{"formula": "Ba8 O24 Ti7 Zr1", "sg": "I4mm, no. 107", "xc": "r2SCAN", "electrons per atom (filled shells, O 2p)": 5.1, "band centre from the valence band top (filled shells, O 2p) [eV]": -2.10}
{"formula": "ScV2Ga4", "sg": "I4/mmm", "xc": "r2SCAN", "electrons per atom (filled shells, Ga 4p)": 2.4, "band centre from the Fermi level (filled shells, Ga 4p) [eV]": -3.54}
{"formula": "Al3 F12 K2 Rb1", "sg": "R-3m, no. 166", "xc": "r2SCAN", "electrons per atom (filled shells, Rb 4p)": 5.9, "band centre from the valence band top (filled shells, Rb 4p) [eV]": -6.17, "electrons per atom (filled shells, K 3p)": 6.0, "band centre from the valence band top (filled shells, K 3p) [eV]": -9.70, "electrons per atom (filled shells, Al 3p)": 0.5, "band centre from the valence band top (filled shells, Al 3p) [eV]": -3.50}
{"formula": "Al1 La2 Si2", "sg": "P4/mbm, no. 127", "xc": "r2SCAN", "electrons per atom (filled shells, Si 3p)": 2.8, "band centre from the Fermi level (filled shells, Si 3p) [eV]": -2.72}
{"formula": "Co2 Sn2 Y1", "sg": "P2_1/m, no. 11", "xc": "r2SCAN", "electrons per atom (filled shells, Sn 5p)": 3.0, "band centre from the Fermi level (filled shells, Sn 5p) [eV]": -3.23}
{"formula": "Ag6InO8(NO3)", "sg": "Fmm2", "xc": "r2SCAN", "electrons per atom (filled shells, Ag 4d)": 9.3, "band centre from the Fermi level (filled shells, Ag 4d) [eV]": -4.10, "electrons per atom (filled shells, In 5s)": 0.6, "band centre from the Fermi level (filled shells, In 5s) [eV]": -5.49, "electrons per atom (filled shells, In 5p)": 0.7, "band centre from the Fermi level (filled shells, In 5p) [eV]": -4.23}
{"formula": "vacancy-ordered double perovskite cesium tellurium bromide", "xc": "r2SCAN+rVV10", "electrons per atom (filled shells, Cs 5p)": 6.0, "band centre from the valence band top (filled shells, Cs 5p) [eV]": -6.95, "electrons per atom (filled shells, Te 5s)": 2.0, "band centre from the valence band top (filled shells, Te 5s) [eV]": -10.84, "electrons per atom (filled shells, Te 5p)": 2.9, "electrons per atom (filled shells, Br 4p)": 5.4}
{"formula": "inverse Heusler Mn2NiIn", "xc": "r2SCAN", "electrons per atom (filled shells, In 5p)": 3.0, "band centre from the Fermi level (filled shells, In 5p) [eV]": -3.36}